Simulation summary

Q: What does DFT-HSE06 give for an Yᵢ center in orthorhombic Y₂ZnS₄ (Pnma) (remark: further charges may be stable)?
A: The (+3/+2) triple donor level above the valence band is 2.16 eV, the (+3/+2) triple donor level below the conduction band is 1.23 eV, the (+2/+1) double donor level above the valence band is 2.68 eV and the (+2/+1) double donor level below the conduction band is 0.71 eV.

Q: What does r²SCAN with HSE06 band edges give for Cl on O's site in β-Al2TiO5 (Cmcm) (site 8f at 0 0.04 0.62)?
A: The (+1/0) donor level above the valence band is 3.86 eV and the (+1/0) donor level below the conduction band is 0.89 eV.